First-principles data

We ran r²SCAN+rVV10 shifted to the HSE06 gap on FrSbCl6 (C2/c) and found that its direct absorption edge (α = 1 μm⁻¹) is 3.58 eV, its calculated absorption edge offset above E_g is 0.19 eV, its direct absorption edge (α = 10 μm⁻¹) is 3.81 eV, its α at 589 nm (direct transitions only) is 0.00 per μm and its theoretical maximum power conversion efficiency of a 0.5 μm thick solar cell from direct absorption is 1.0 %. We ran r²SCAN shifted to the HSE06 gap on ordered K1.5Na0.5SeO3 (P-3m1) and found that its direct absorption edge (α = 1 μm⁻¹) is 5.75 eV, its calculated absorption edge offset above E_g is 0.20 eV, its direct absorption edge (α = 10 μm⁻¹) is 5.85 eV, its α at 589 nm (direct transitions only) is 0.00 per μm and its theoretical maximum power conversion efficiency of a 0.5 μm thick solar cell from direct absorption is 0.0 %. When TlCdMnCl5 (C2/c) is calculated with r²SCAN+U+rVV10 shifted to the HSE06 gap, the direct absorption edge (α = 1 μm⁻¹) is 4.69 eV, the calculated absorption edge offset above E_g is 0.09 eV, the direct absorption edge (α = 10 μm⁻¹) is 5.34 eV, the α at 589 nm (direct transitions only) is 0.00 per μm and the theoretical maximum power conversion efficiency of a 0.5 μm thick solar cell from direct absorption is 0.0 %. We ran r²SCAN shifted to the HSE06 gap on SrB2Se4 (P21/c) and found that its direct absorption edge (α = 1 μm⁻¹) is 3.27 eV, its calculated absorption edge offset above E_g is 0.17 eV, its direct absorption edge (α = 10 μm⁻¹) is 4.22 eV, its α at 589 nm (direct transitions only) is 0.00 per μm and its theoretical maximum power conversion efficiency of a 0.5 μm thick solar cell from direct absorption is 2.2 %. We ran r²SCAN+U shifted to the HSE06 gap on BaCo(SeO3)2 (C2/c) and found that its direct absorption edge (α = 1 μm⁻¹) is 4.25 eV, its calculated absorption edge offset above E_g is 0.10 eV, its direct absorption edge (α = 10 μm⁻¹) is 5.06 eV, its α at 589 nm (direct transitions only) is 0.00 per μm and its theoretical maximum power conversion efficiency of a 0.5 μm thick solar cell from direct absorption is 0.0 %. We ran r²SCAN shifted to the HSE06 gap on Na2TiO3 (C2/c) and found that its direct absorption edge (α = 1 μm⁻¹) is 5.52 eV, its calculated absorption edge offset above E_g is 0.13 eV, its direct absorption edge (α = 10 μm⁻¹) is 5.67 eV, its α at 589 nm (direct transitions only) is 0.00 per μm and its theoretical maximum power conversion efficiency of a 0.5 μm thick solar cell from direct absorption is 0.0 %. When Cs3CaPb2Cl9 (P-3m1) is calculated with r²SCAN shifted to the HSE06 gap + spin-orbit coupling, the direct absorption edge (α = 1 μm⁻¹) is 3.25 eV, the calculated absorption edge offset above E_g is 0.02 eV, the direct absorption edge (α = 10 μm⁻¹) is 4.00 eV, the α at 589 nm (direct transitions only) is 0.00 per μm and the theoretical maximum power conversion efficiency of a 0.5 μm thick solar cell from direct absorption is 2.5 %. When C3H4N6O2 (P21/c) is calculated with r²SCAN+rVV10 shifted to the HSE06 gap, the direct absorption edge (α = 1 μm⁻¹) is 4.59 eV, the calculated absorption edge offset above E_g is 0.00 eV, the direct absorption edge (α = 10 μm⁻¹) is 4.64 eV, the α at 589 nm (direct transitions only) is 0.00 per μm and the theoretical maximum power conversion efficiency of a 0.5 μm thick solar cell from direct absorption is 0.0 %. When ordered Hg0.5Cd0.5GeO3 (C2/c) is calculated with r²SCAN shifted to the HSE06 gap, the direct absorption edge (α = 1 μm⁻¹) is 3.80 eV, the calculated absorption edge offset above E_g is 0.69 eV, the direct absorption edge (α = 10 μm⁻¹) is 4.60 eV, the α at 589 nm (direct transitions only) is 0.00 per μm and the theoretical maximum power conversion efficiency of a 0.5 μm thick solar cell from direct absorption is 0.8 %. When CsK2V3F12 (P-1) is calculated with r²SCAN+U shifted to the HSE06 gap, the direct absorption edge (α = 1 μm⁻¹) is 3.33 eV, the calculated absorption edge offset above E_g is 0.01 eV, the direct absorption edge (α = 10 μm⁻¹) is 3.51 eV, the α at 589 nm (direct transitions only) is 0.00 per μm and the theoretical maximum power conversion efficiency of a 0.5 μm thick solar cell from direct absorption is 1.7 %. When Gd2MgGeO6 (R-3) is calculated with r²SCAN shifted to the HSE06 gap, the direct absorption edge (α = 1 μm⁻¹) is 6.68 eV, the calculated absorption edge offset above E_g is 0.03 eV, the direct absorption edge (α = 10 μm⁻¹) is 6.76 eV, the α at 589 nm (direct transitions only) is 0.00 per μm and the theoretical maximum power conversion efficiency of a 0.5 μm thick solar cell from direct absorption is 0.0 %. We ran r²SCAN+U shifted to the HSE06 gap on LiCrP2O7 (P21) and found that its direct absorption edge (α = 1 μm⁻¹) is 4.89 eV, its calculated absorption edge offset above E_g is 0.22 eV, its direct absorption edge (α = 10 μm⁻¹) is 6.09 eV, its α at 589 nm (direct transitions only) is 0.00 per μm and its theoretical maximum power conversion efficiency of a 0.5 μm thick solar cell from direct absorption is 0.0 %. We ran r²SCAN+rVV10 shifted to the HSE06 gap on KLiPuCl6 (P-31c) and found that its direct absorption edge (α = 1 μm⁻¹) is 3.47 eV, its calculated absorption edge offset above E_g is 0.49 eV, its direct absorption edge (α = 10 μm⁻¹) is 4.13 eV, its α at 589 nm (direct transitions only) is 0.00 per μm and its theoretical maximum power conversion efficiency of a 0.5 μm thick solar cell from direct absorption is 1.8 %. We ran r²SCAN+rVV10 shifted to the HSE06 gap on C15H15ClO6 (P21) and found that its direct absorption edge (α = 1 μm⁻¹) is 5.30 eV, its calculated absorption edge offset above E_g is 0.01 eV, its direct absorption edge (α = 10 μm⁻¹) is 5.42 eV, its α at 589 nm (direct transitions only) is 0.00 per μm and its theoretical maximum power conversion efficiency of a 0.5 μm thick solar cell from direct absorption is 0.0 %. We ran r²SCAN shifted to the HSE06 gap + spin-orbit coupling on TlBiCdCl6 (P-31c) and found that its direct absorption edge (α = 1 μm⁻¹) is 3.22 eV, its calculated absorption edge offset above E_g is 0.01 eV, its direct absorption edge (α = 10 μm⁻¹) is 3.60 eV, its α at 589 nm (direct transitions only) is 0.00 per μm and its theoretical maximum power conversion efficiency of a 0.5 μm thick solar cell from direct absorption is 2.6 %. When Ba3Pb2MgO6 (P-3m1) is calculated with r²SCAN shifted to the HSE06 gap, the direct absorption edge (α = 1 μm⁻¹) is 3.31 eV, the calculated absorption edge offset above E_g is 0.43 eV, the direct absorption edge (α = 10 μm⁻¹) is 3.52 eV, the α at 589 nm (direct transitions only) is 0.00 per μm and the theoretical maximum power conversion efficiency of a 0.5 μm thick solar cell from direct absorption is 1.9 %. We ran r²SCAN shifted to the HSE06 gap on Ba2ZrH8 (Pnma) and found that its direct absorption edge (α = 1 μm⁻¹) is 4.02 eV, its calculated absorption edge offset above E_g is 0.18 eV, its direct absorption edge (α = 10 μm⁻¹) is 4.15 eV, its α at 589 nm (direct transitions only) is 0.00 per μm and its theoretical maximum power conversion efficiency of a 0.5 μm thick solar cell from direct absorption is 0.0 %. When BaLaF6 (P-1) is calculated with r²SCAN shifted to the HSE06 gap, the direct absorption edge (α = 1 μm⁻¹) is 2.82 eV, the calculated absorption edge offset above E_g is 0.00 eV, the direct absorption edge (α = 10 μm⁻¹) is 2.87 eV, the α at 589 nm (direct transitions only) is 0.00 per μm and the theoretical maximum power conversion efficiency of a 0.5 μm thick solar cell from direct absorption is 6.7 %. When C12H10O2 (P-1) is calculated with r²SCAN+rVV10 shifted to the HSE06 gap, the direct absorption edge (α = 1 μm⁻¹) is 4.11 eV, the calculated absorption edge offset above E_g is 0.02 eV, the direct absorption edge (α = 10 μm⁻¹) is 4.22 eV, the α at 589 nm (direct transitions only) is 0.00 per μm and the theoretical maximum power conversion efficiency of a 0.5 μm thick solar cell from direct absorption is 0.0 %. When Tl4TiS4 (P21/c) is calculated with r²SCAN+rVV10 shifted to the HSE06 gap, the direct absorption edge (α = 1 μm⁻¹) is 3.00 eV, the calculated absorption edge offset above E_g is 0.06 eV, the direct absorption edge (α = 10 μm⁻¹) is 3.14 eV, the α at 589 nm (direct transitions only) is 0.00 per μm and the theoretical maximum power conversion efficiency of a 0.5 μm thick solar cell from direct absorption is 4.6 %. When Sc3SbO7 (Cmcm) is calculated with r²SCAN shifted to the HSE06 gap, the direct absorption edge (α = 1 μm⁻¹) is 5.66 eV, the calculated absorption edge offset above E_g is 0.52 eV, the direct absorption edge (α = 10 μm⁻¹) is 5.96 eV, the α at 589 nm (direct transitions only) is 0.00 per μm and the theoretical maximum power conversion efficiency of a 0.5 μm thick solar cell from direct absorption is 0.0 %. When Na2In2GeS6 (Cc) is calculated with r²SCAN+rVV10 shifted to the HSE06 gap, the direct absorption edge (α = 1 μm⁻¹) is 3.56 eV, the calculated absorption edge offset above E_g is 0.17 eV, the direct absorption edge (α = 10 μm⁻¹) is 4.19 eV, the α at 589 nm (direct transitions only) is 0.00 per μm and the theoretical maximum power conversion efficiency of a 0.5 μm thick solar cell from direct absorption is 1.0 %. We ran r²SCAN shifted to the HSE06 gap on ZnSn2O2(PO4)2 (Fdd2) and found that its direct absorption edge (α = 1 μm⁻¹) is 5.05 eV, its calculated absorption edge offset above E_g is 0.35 eV, its direct absorption edge (α = 10 μm⁻¹) is 6.21 eV, its α at 589 nm (direct transitions only) is 0.00 per μm and its theoretical maximum power conversion efficiency of a 0.5 μm thick solar cell from direct absorption is 0.0 %. When CaPtO3 (R-3) is calculated with r²SCAN shifted to the HSE06 gap, the direct absorption edge (α = 1 μm⁻¹) is 3.46 eV, the calculated absorption edge offset above E_g is 0.03 eV, the direct absorption edge (α = 10 μm⁻¹) is 3.73 eV, the α at 589 nm (direct transitions only) is 0.00 per μm and the theoretical maximum power conversion efficiency of a 0.5 μm thick solar cell from direct absorption is 1.4 %. When AlPS4 (P-1) is calculated with r²SCAN+rVV10 shifted to the HSE06 gap, the direct absorption edge (α = 1 μm⁻¹) is 3.59 eV, the calculated absorption edge offset above E_g is 0.17 eV, the direct absorption edge (α = 10 μm⁻¹) is 4.04 eV, the α at 589 nm (direct transitions only) is 0.00 per μm and the theoretical maximum power conversion efficiency of a 0.5 μm thick solar cell from direct absorption is 0.9 %. We ran r²SCAN shifted to the HSE06 gap on AmNbO4 (P2/c) and found that its direct absorption edge (α = 1 μm⁻¹) is 3.37 eV, its calculated absorption edge offset above E_g is 0.01 eV, its direct absorption edge (α = 10 μm⁻¹) is 4.77 eV, its α at 589 nm (direct transitions only) is 0.00 per μm and its theoretical maximum power conversion efficiency of a 0.5 μm thick solar cell from direct absorption is 1.4 %. We ran r²SCAN+rVV10 shifted to the HSE06 gap on Na2LiSrBr5 (Cmc21) and found that its direct absorption edge (α = 1 μm⁻¹) is 5.18 eV, its calculated absorption edge offset above E_g is 0.11 eV, its direct absorption edge (α = 10 μm⁻¹) is 6.23 eV, its α at 589 nm (direct transitions only) is 0.00 per μm and its theoretical maximum power conversion efficiency of a 0.5 μm thick solar cell from direct absorption is 0.0 %. When Ba2CeThO6 (P21/c) is calculated with r²SCAN shifted to the HSE06 gap + spin-orbit coupling, the direct absorption edge (α = 1 μm⁻¹) is 4.26 eV, the calculated absorption edge offset above E_g is 0.52 eV, the direct absorption edge (α = 10 μm⁻¹) is 4.76 eV, the α at 589 nm (direct transitions only) is 0.00 per μm and the theoretical maximum power conversion efficiency of a 0.5 μm thick solar cell from direct absorption is 0.0 %. When TlLuBeF6 (P21/m) is calculated with r²SCAN shifted to the HSE06 gap, the direct absorption edge (α = 1 μm⁻¹) is 6.81 eV, the calculated absorption edge offset above E_g is 0.16 eV, the direct absorption edge (α = 10 μm⁻¹) is 6.86 eV, the α at 589 nm (direct transitions only) is 0.00 per μm and the theoretical maximum power conversion efficiency of a 0.5 μm thick solar cell from direct absorption is 0.0 %. We ran r²SCAN shifted to the HSE06 gap on Rb2NaHoF6 (I4/m) (remark: 4f levels left out) and found that its direct absorption edge (α = 1 μm⁻¹) is 9.01 eV, its calculated absorption edge offset above E_g is 0.11 eV, its direct absorption edge (α = 10 μm⁻¹) is 9.85 eV, its α at 589 nm (direct transitions only) is 0.00 per μm and its theoretical maximum power conversion efficiency of a 0.5 μm thick solar cell from direct absorption is 0.0 %. We ran r²SCAN shifted to the HSE06 gap on SrAlH4I (C2/m) and found that its direct absorption edge (α = 1 μm⁻¹) is 5.07 eV, its calculated absorption edge offset above E_g is 0.65 eV, its direct absorption edge (α = 10 μm⁻¹) is 5.30 eV, its α at 589 nm (direct transitions only) is 0.00 per μm and its theoretical maximum power conversion efficiency of a 0.5 μm thick solar cell from direct absorption is 0.0 %. When Rb2KTlBr4 (P2/m) is calculated with r²SCAN+rVV10 shifted to the HSE06 gap, the direct absorption edge (α = 1 μm⁻¹) is 4.70 eV, the calculated absorption edge offset above E_g is 0.08 eV, the direct absorption edge (α = 10 μm⁻¹) is 5.22 eV, the α at 589 nm (direct transitions only) is 0.00 per μm and the theoretical maximum power conversion efficiency of a 0.5 μm thick solar cell from direct absorption is 0.0 %.